Calculated properties

| crystal | symmetry | system | functional | result |
|---|---|---|---|---|
| TaNa3SSe3 | R3m, rhombohedral | - | DFT-PBEsol | elastic constant C33 10.82 GPa; elastic constant C44 6.37 GPa; Poisson's ratio (Hill average) 0.316; longitudinal speed of sound in a polycrystal 2.237 km/s; transverse speed of sound in a polycrystal 1.161 km/s; elastic Debye temperature 109.9 K |
| Sb4P6Se18 | P2_1/c, monoclinic | H interstitial, in the growth that favours it most | r2SCAN+rVV10 with HSE06 band edges | formation energy with Fermi level at valence band top (charge +1) 0.10 eV; formation energy with Fermi level at valence band top (charge -1) 2.63 eV |
| TiHf2Mg3N6 | C2/m, monoclinic | neutral Mg antisite on the Hf site, 36-atom cell, from the pure elements | MACE-MPA-0+D3(BJ) (machine-learned potential) | formation energy 3.82 eV |
| MgPb2I6 | C2/m | -1.5% uniaxial strain along [010] | rVV10 | volume 40.4 Å³ per atom |